{"formula": "rosiaite-type O6Sb2Sr", "xc": "PET-MAD-S 1.6 (machine-learned potential)", "unit cell volume [Å³]": 131.3, "number of atoms in the cell": 9}
{"formula": "Ag9Cu", "sg": "P2/m", "xc": "GGA-PBEsol", "unit cell volume [Å³]": 161.6, "number of formula units Z": 1}
{"formula": "GdMn2B6", "sg": "Immm", "xc": "r²SCAN", "unit cell volume [Å³]": 165.6, "number of formula units Z": 2}
{"formula": "In5GeSe2S2", "sg": "C2/m", "xc": "PET-OMat-S (machine-learned potential)", "unit cell volume [Å³]": 486.2, "number of formula units Z": 2}
{"formula": "HfTi4W3", "sg": "R-3m", "xc": "r²SCAN", "unit cell volume (hexagonal axes) [Å³]": 407.3, "number of formula units Z": 3, "volume per atom [Å³]": 16.97}
{"formula": "Fe2PtPdNi4", "sg": "Pmmm", "xc": "GGA-PBEsol", "unit cell volume (8 atoms) [Å³]": 94.98, "volume per atom [Å³]": 11.87}
{"formula": "BaBrPYb", "sg": "R3m", "xc": "r2SCAN+rVV10", "unit cell volume (hexagonal axes, 12 atoms) [Å³]": 361.2}
{"formula": "CoMn2FeN4", "sg": "I-4", "xc": "r²SCAN", "unit cell volume [Å³]": 168.3, "number of formula units Z": 2}
{"formula": "CaCuH4K", "sg": "P2_1/m", "xc": "r²SCAN", "unit cell volume (14 atoms) [Å³]": 203.1}
{"formula": "BaCuS3Sc", "sg": "Cmcm", "xc": "r²SCAN", "unit cell volume [Å³]": 513.1, "number of formula units Z": 4}
{"formula": "ZrSnO4", "sg": "C2/m", "xc": "PET-OMat-S+D3(BJ) (machine-learned potential)", "unit cell volume [Å³]": 352.8, "number of formula units Z": 4}
{"formula": "ScPtCoCu", "sg": "Pmmm", "xc": "rMS-RPBEl", "unit cell volume (4 atoms) [Å³]": 56.72}
{"formula": "IrPtSi2", "sg": "Pmn2_1", "xc": "GGA-PBEsol", "unit cell volume (Z = 2) [Å³]": 115.4}
{"formula": "CuGaMgY", "sg": "F-43m", "xc": "DFT-LDA", "unit cell volume [Å³]": 285.6, "number of atoms in the cell": 16}
{"formula": "LaLuSe3", "sg": "Pnma", "xc": "HSE", "unit cell volume [Å³]": 551.7, "number of formula units Z": 4, "volume per atom [Å³]": 27.59}
{"formula": "O6ScV2", "sg": "P2_1/m", "xc": "r2SCAN+U", "unit cell volume [Å³]": 224.6, "number of atoms in the cell": 18}
{"formula": "CoGa12Ir3", "sg": "Amm2", "xc": "MACE-MPA-0 (machine-learned potential)", "unit cell volume (Z = 2) [Å³]": 557.5, "volume per atom [Å³]": 17.42}
{"formula": "BaO3Sn", "sg": "P6_3/mmc", "xc": "GGA-PBE", "unit cell volume [Å³]": 171.3, "number of atoms in the cell": 10, "volume per atom [Å³]": 17.13}
{"formula": "AgCs2I5Pd", "sg": "Amm2", "xc": "r2SCAN+rVV10", "unit cell volume [Å³]": 732.6, "number of formula units Z": 2}
{"formula": "MoO12W3", "sg": "P4mm", "xc": "GGA-PBEsol", "unit cell volume [Å³]": 223.0, "number of formula units Z": 1}
{"formula": "Bi2O7W", "sg": "C2", "xc": "r2SCAN+rVV10", "unit cell volume [Å³]": 2246, "number of formula units Z": 16}
{"formula": "Ag3K2O6Rb", "sg": "P2/m", "xc": "r²SCAN", "unit cell volume (Z = 1) [Å³]": 195.0}
{"formula": "AuPtTi", "sg": "I4mm", "xc": "GGA-PBEsol", "unit cell volume (Z = 2) [Å³]": 94.88}
{"formula": "InBSeF4", "sg": "F-43m", "xc": "GGA-PBEsol", "unit cell volume [Å³]": 374.0, "number of atoms in the cell": 28}
{"formula": "AuI6Pa", "sg": "P-1", "xc": "r2SCAN+rVV10", "unit cell volume (Z = 1) [Å³]": 327.0}
{"formula": "BiI6Sb", "sg": "R3", "xc": "PET-MAD-S 1.6+D3(BJ) (machine-learned potential)", "unit cell volume (hexagonal axes, 24 atoms) [Å³]": 997.1, "volume per atom [Å³]": 41.55}
{"formula": "Fe2KP2", "sg": "I4/mmm", "xc": "r²SCAN", "unit cell volume (10 atoms) [Å³]": 196.0}
{"formula": "F6NbV", "sg": "R-3", "xc": "r2SCAN+rVV10", "unit cell volume (hexagonal axes, Z = 3) [Å³]": 319.9}
{"formula": "Si2VZr", "sg": "Immm", "xc": "PET-MAD-S 1.6 (machine-learned potential)", "unit cell volume (Z = 2) [Å³]": 125.6}
{"formula": "AgMnPd6", "sg": "P4/mmm", "xc": "r²SCAN", "unit cell volume (Z = 1) [Å³]": 121.4}
{"formula": "Te-I", "xc": "GGA-PBEsol", "unit cell volume (3 atoms) [Å³]": 95.12}
{"formula": "AsF6Rb", "sg": "R-3", "xc": "HSE", "unit cell volume (hexagonal axes) [Å³]": 394.1, "number of atoms in the cell": 24}